Simulation summary

TiHgCu2S4 (I-42m) | r²SCAN | minimum optical phonon frequency ω_min at the Γ point (imaginary modes negative) 43.64 1/cm
Sn2Ba3N2 (P2_1/m) | r²SCAN+rVV10 | resistivity–mean free path product along the worst axis 961 ×10⁻¹⁶ Ω m²
SmNd2Cs3S6 (C2/m) | r²SCAN+rVV10 | NN Sm–S separation 2.83 angstrom | NN Nd–S separation 2.86 angstrom | NN Cs–S separation 3.48 angstrom
Ti4N3 (R-3m) | r²SCAN | a-axis plasma energy 3.4 eV | c-axis plasma frequency 4.1 eV
CaCuSb (P63/mmc) | HSE06 + spin-orbit coupling | S_undoped(300 K) with DOS scattering 184 μV/K | S_undoped(600 K) with DOS scattering 106 μV/K | S_undoped(900 K) with DOS scattering 78 μV/K
PtTe (R-3m) | PBE0 | characteristic Debye temperature Θ 183 K
CeAuOS (Cmme), +3.6% shear strain between [010] and [001] | r²SCAN | net magnetization 0.23 μB per atom
FeLa2LiO6 (R-3) | PBEsol (remark: not the ground state) | reciprocal of the direction-averaged inverse hole effective mass 1.272 m0 | highest spin magnetic moment among all atomic sites 2.230 μB
cubic CsAu(110) grown on tetragonal AgGaS2(101) | r²SCAN+rVV10 | work of separation (WoS) 0.72 J/m² | minimum distance across the interface d_min 2.47 angstrom | interface dipole barrier -2.24 eV
Ta2CaO4 (Cmm2), temperature: 300 | Boltzmann equation in r²SCAN | average lattice thermal conductivity at 300 K (r2SCAN) 34.3 W m-1 K-1 | worst-direction phonon thermal conductivity k_ph at 300 K (Boltzmann transport, r2SCAN) 10.94 W m-1 K-1 | max/min LTC anisotropy at 300 K (DFT-r2SCAN + BTE) 4.24 | average phonon broadening relative to mode frequency at 300 K from the BTE with the r2SCAN functional 0.55 % | ratio of coherence conductivity κ_c to total lattice thermal conductivity κ_L at 300 K (BTE with the r2SCAN functional) 0.71 %
amorphous Si78P22 oxide | r²SCAN+rVV10 (remark: a learned potential made the glass) | ⟨Z*⟩ of O -1.58 e | ⟨Z*⟩ of P 3.41 e | ⟨Z*⟩ of Si 3.31 e
Al3Cu6Eu2Ba (C2/m) | HISS | net magnetization 1.27 μB per atom
Rb4Al2S5 (Pna21) | r²SCAN+rVV10 and r²SCAN | longitudinal e_max 0.18 C/m² | hydrostatic d coefficient magnitude 1.3 pC/N | maximum effective transverse piezoelectric stress constant of a clamped thin film 0.31 C/m² | (e_31,f²/ε)_max 1.4 GPa
IrNb4Ta5 (P4/mmm) | r²SCAN | resistivity–mean free path product along the worst axis 14.1 ×10⁻¹⁶ Ω m²
AlMg2Li3Y3La3 (Imm2), keeping the La3Y3Zn3Mg2Al lattice | HSEsol | mean density of states in a window of roughly ±0.4 eV centred on E_F 0.888 states/eV per atom
ZnGeP2 (P-4m2) | r²SCAN | calculated direct gap E_g^dir 0.63 eV [measured: ZnGeP2 (chalcopyrite, I-42d): smallest direct gap 2.37 eV (300 K, A transition, pseudodirect material)]
MnMo3 (Pm-3n) | r²SCAN | net magnetization 0.00 μB per atom
CrRbIO6 (C2) | r²SCAN | mean Bader basin volume V_Bader of Rb 27.0 Å³ | mean Bader basin volume V_Bader of Cr 6.9 Å³ | mean Bader basin volume V_Bader of I 8.8 Å³ | mean Bader basin volume V_Bader of O 15.3 Å³
InEu (P4/mmm) | r²SCAN | electric field gradient V_zz at Eu 1.27 ×10²¹ V/m² | europium electric field gradient (EFG) asymmetry parameter 0.00 | magnitude of the Eu quadrupole coupling constant 27.6 MHz | frequency of the uppermost Eu NQR line 8.29 MHz | electric field gradient V_zz at In -0.10 ×10²¹ V/m² | indium electric field gradient (EFG) asymmetry parameter 0.00
Nb6CP2 (P21/c) | r²SCAN | mean Bader effective charge Q_B of Nb 0.88 e | mean Bader effective charge Q_B of C -1.80 e | mean Bader effective charge Q_B of P -1.74 e
Bi6Ag3PtNi2 (R-3), (0001) in-plane biaxial strain of +0.5% | HSE06 | mean density of states in a window of roughly ±0.4 eV centred on E_F 0.310 states/eV per atom | strain energy per atom 0.480 meV per atom | average in-plane stress (σ_xx + σ_yy)/2 (tensile > 0) 0.566 GPa
Pd2Ag5Ga (Pbam) | r²SCAN | occupation n_4d per Pd atom 9.4 | palladium 4d band centre (filled states only, Fermi level at zero) -2.83 eV | occupation n_4d per Ag atom 9.8 | silver 4d band centre (filled states only, Fermi level at zero) -4.82 eV | occupation n_4s per Ga atom 1.3 | gallium 4s band centre (filled states only, Fermi level at zero) -6.74 eV
Ia-3 La2O3(110) on Fm-3m ScN(100) | r²SCAN+rVV10 | work of separation (WoS) 0.87 J/m² | minimum distance across the interface d_min 2.12 angstrom | interface dipole barrier -1.51 eV
m-ZrO2, Si-Al pair (Si_Zr–Al_Zr) | PBE0 (remark: the host may rearrange around Al_Zr–Si_Zr(+1); the host may rearrange around Al_Zr–Si_Zr(+2)) | charge-state transition level (2+/1+) referenced to the VBM 0.78 eV